Computed values

- Zn2V4O9 [C2/c]: r2SCAN+U unit cell volume 620.4 Å³, number of atoms in the cell 60
- Pb6C5Ge [P3m1]: LDA unit cell volume 234.8 Å³, number of atoms in the cell 12
- CaRuPtSi2 [I-4m2]: PBEsol unit cell volume (10 atoms) 165.9 Å³, volume per atom 16.59 Å³
- Ga2Al2N3P [Cm]: PBE unit cell volume (Z = 2) 214.7 Å³